First-principles data

Q: What does DFT (PBEsol) give for stannite CuZn2InS4 (I-42m)?
A: The lowest optical phonon frequency at Γ (imaginary shown as negative) is 81.21 cm^-1.

Task: estimate the SG4 result for Cu3Bi (No. 194) (at the lattice parameters of Cu3Sn).
Answer: electronic density of states near the Fermi level (within about 0.2 eV) 0.267 states/eV per atom